Calculated properties

Nb₂Rh₃Pt (space group Cmmm) by r2SCAN => Fermi-level density of states g(EF) in the presence of SOC 0.76 per eV per atom, cohesive energy per atom with spin-orbit coupling (SOC) 6.17 eV/atom
Gd₂Cu(SO₄)₂(TeO₃)₂ (space group P-1) by r2SCAN+U => ⟨μ_spin(Gd)⟩ including induced moments 7 μB, ⟨μ_spin(Cu)⟩ including induced moments 1 μB
C₁₅H₁₄FNO₄ (space group Pc) by HSE06 => calculated energy band gap 5.11 eV
Tl₃BeF₅ (space group I4/mcm) by r2SCAN => density of states effective mass for electrons 0.87 m₀, NC (300 K) 2e+19 cm^-3, energy difference between the first and second conduction bands 0.79 eV, hole effective mass mh* 1.5 m₀, density-of-states mass md* for holes 2.9 m₀, effective density of states for holes at T = 300 K 1.2e+20 cm^-3
Cs3CdBr5 (space group I4/mcm) by r2SCAN+rVV10 => formation energy per atom -1.74 eV/atom
Ba₂Zr₃S₈ (space group C2/m) by r2SCAN+rVV10 => elastic stiffness constant C44 23.3 GPa, elastic stiffness constant C55 27.0 GPa, elastic stiffness constant C66 3.4 GPa, elastic stiffness constant C15 -1.0 GPa, elastic stiffness constant C25 4.9 GPa, elastic stiffness constant C35 1.0 GPa
Y₃CuGeS₇ (space group P6₃) by r2SCAN => theoretical density 4.24 g/cm³, energy above the convex hull of competing phases -16 meV atom⁻¹, cohesive energy per atom 5.08 eV/atom; vs experimental value: density 4.314 g/cm³ (hexagonal, calculated from lattice parameters, X-ray diffraction)
BaCaAl₂Bi₄ (space group Imma) by PET-OMAD-S (machine-learned potential) => lowest Γ-point phonon frequency excluding acoustic modes (imaginary reported as negative) 23.49 cm⁻¹
LaCoIn (space group Pnma) by r2SCAN => net magnetic moment μ 0.00 μ_B/atom
Be₂Re, thin (10-10)-oriented layer, thickness ≈ 11 Å by HSE06 => DOS near EF (about ±0.2 eV) 0.314 states/eV per atom
NaLiTeF₆ (space group P4₂nm) by r2SCAN + SOC => SOC-corrected r2SCAN band gap 4.26 eV
Sr₅Bi₃ (space group P6₃/mcm) by r2SCAN+rVV10 => elastic stiffness constant C11 77.6 GPa, elastic stiffness constant C12 19.3 GPa, elastic stiffness constant C13 14.2 GPa, elastic stiffness constant C33 42.3 GPa, elastic stiffness constant C44 17.4 GPa
La2Fe2P2N (space group C2/m) by r2SCAN => plasma frequency 1.71 eV, r.m.s. Fermi speed 2.10 ×10⁵ m/s, ρ0λ product 38.6 ×10⁻¹⁶ Ω m², minimum plasma energy ħω_p 1.35 eV, largest principal value of ωp 2.03 eV, figure of merit ρλ along the optimal transport axis 28.1 ×10⁻¹⁶ Ω m²
Sm3Ru2Ge4 (space group C2/m) by r2SCAN => imaginary part of the interband dielectric function at 3 eV 13, imaginary part of the interband dielectric function at 5 eV 9.8
Cs₂RbBi₂Cl₉ (space group P321) by HSE06 => calculated energy band gap 3.93 eV
HgCrTeO₆ (space group C2/c) by r2SCAN => calculated minimum direct energy gap 0.93 eV, calculated band gap with SOC 0.93 eV
K₂SnAs₂S₆ (space group P-3), at T = 300 K by r2SCAN+rVV10 => frequency at 50% cumulative lattice thermal conductivity 39 cm⁻¹, frequency at 90% cumulative lattice thermal conductivity 107 cm⁻¹
FeB-type zirconium monosilicide by r2SCAN => resistivity temperature coefficient α at 300 K 0.40 % per K, specific electrical resistance at 77 K 1.9 μΩ cm, electrical resistivity ρ at 300 K of a 8 nm wire oriented along the most favourable of the three axes 54 μΩ cm, current-weighted MFP at 300 K 17 nm, Drude momentum relaxation time at 300 K 31 fs, electronic thermal conductivity LσT at 300 K (Wiedemann–Franz) 37 W m⁻¹ K⁻¹
F-43m CdS(100)/Pnma SrZrO₃(010) interface, lattice match 2 by r2SCAN+rVV10 with HSE06 band edges => VBO (CdS − SrZrO₃) 0.689 eV, CBO (CdS − SrZrO₃) -2.50 eV
PtCu₄Au (space group Immm) by r2SCAN => Pt-5d N(EF) per eV per Pt atom 0.28, Cu-3d N(EF) per eV per Cu atom 0.14, Au-5d N(EF) per eV per Au atom 0.073
NaBi₂USe₆ (space group R3) by r2SCAN+rVV10 => net magnetic moment μ 0.10 μ_B/atom
R-3c LaCuO₃(11-20) on R-3c LaAlO₃(10-14) by r2SCAN+rVV10 (remark: this method failed a lab check: work of separation) => work of separation 3.21 J/m2
Cs₄IrO₄ (010) (space group C2/m), 13.3 Å thick layer by HSEsol => conduction band minimum below the vacuum level 2.01 eV
Pt3PdFe4 (space group P4mm) by r2SCAN => formation energy per atom -0.25 eV/atom